Calculated properties

TiGeP2O (Cc, no. 9) / GGA-PBEsol (remark: doubtful: this method may have relaxed the cell to another structure than the given one) / unit cell volume (20 atoms) 380.0 Å³